First-principles data

Calculations on cubic CrV3 in Fm-3m with SevenNet-l3i5 (machine-learned potential) yield a unit cell volume (Z = 4) of 206.2 Å³ and a volume per atom of 12.89 Å³.

With r2SCAN, we obtain for monoclinic Y3GeTe2 in C2/m a unit cell volume of 678.6 Å³ and a number of atoms in the cell of 24.

With LDA, we obtain for tetragonal Ga2Au2Sr in P4/nmm a unit cell volume of 204.3 Å³, a number of formula units Z of 2 and a volume per atom of 20.43 Å³.

With optB88-vdW, we obtain for trigonal Cu2SrSb2 in P-3m1 a unit cell volume (Z = 1) of 128.6 Å³ and a volume per atom of 25.72 Å³.

With r²SCAN+rVV10, we obtain for KNaCaBr4 in Imma a unit cell volume of 978.6 Å³, a number of atoms in the cell of 28 and a volume per atom of 34.95 Å³.

With rVV10, we obtain for trigonal ZrTiSeTe3 in P3m1 a unit cell volume (6 atoms) of 173.2 Å³ and a volume per atom of 28.86 Å³.

Calculations on CsAsCl6 in F-43m with PBEsol yield a unit cell volume (32 atoms) of 1065 Å³.

Calculations on rhombohedral Ga3InP3Sb in R3m with PET-OMAD-S (machine-learned potential) yield a unit cell volume (hexagonal axes) of 561.5 Å³ and a number of formula units Z of 3.

Calculations on Ni2N in Pbcn with HSE03 yield a unit cell volume of 111.3 Å³ and a number of formula units Z of 4.

Calculations on tetragonal AgIr17Mg36 in P4/mmm with r2SCAN yield a unit cell volume (Z = 1) of 900.7 Å³.

With PET-OMat-S+D3(BJ) (machine-learned potential), we obtain for TiSi2O6 in C222 a unit cell volume (18 atoms) of 284.4 Å³.

Calculations on Pd4Pt3Ga in C2/m with r2SCAN yield a unit cell volume of 239.2 Å³ and a number of formula units Z of 2.

With r²SCAN+U, we obtain for triclinic CuFe2Ti3P6O24 in P1 a unit cell volume of 437.8 Å³, a number of formula units Z of 1 and a volume per atom of 12.16 Å³.

With PBEsol, we obtain for tetragonal tantalum phosphide (TaP) in I41md a unit cell volume of 123.7 Å³, a number of atoms in the cell of 8 and a volume per atom of 15.47 Å³.

With HSE06, we obtain for orthorhombic Rb3CsBr4F4 in Amm2 a unit cell volume of 690.8 Å³ and a number of atoms in the cell of 24.

With PBEsol, we obtain for Zr3Ge3Si6N16 in P1 a unit cell volume (Z = 1) of 346.5 Å³.